{"formula": "Ba2O18Pt7", "sg": "P-1", "xc": "HSE06", "calculated band gap [eV]": 0.68}
{"formula": "Cl8Li5Sc", "sg": "Cmmm", "xc": "HSE06", "calculated band gap [eV]": 5.54}
{"formula": "Mo(Te1−xOx)2 (x = 0.0335)", "sg": "P63/mmc", "case": "configurationally random alloy", "xc": "HSE06", "calculated band gap [eV]": 1.21}
{"formula": "GeS4Se6Sn4", "sg": "P3m1", "xc": "B3PW91", "calculated band gap [eV]": 1.07}
{"formula": "LaRhSi", "sg": "P213", "case": "(001) surface plane, 6.3 Å slab", "xc": "HSE12s+SOC", "calculated band gap [eV]": 0.00, "measured": "bulk LaRhSi (cubic, P213): band gap 0 eV (a metal, no gap)"}
{"formula": "B2Ni5Zr", "sg": "Immm", "xc": "r²SCAN+SOC", "calculated band gap [eV]": 0.00}
{"formula": "HfMgPd3", "sg": "Cm", "xc": "r²SCAN", "calculated band gap [eV]": 0.00}
{"formula": "Bi2MoO6", "sg": "Cmce", "xc": "HSE06", "calculated band gap [eV]": 0.98, "measured": "Bi2MoO6 (γ, Pca21): optical gap 2.7 eV"}